Ca3Au4 in R-3
functional: DFT (r2SCAN)
volumetric mass density: 9.29 g/cc
decomposition energy (negative if stable): 2 meV atom⁻¹
cohesive energy E_c: 3.67 eV/atom
Fermi-level density of states: 0.37 per eV per atom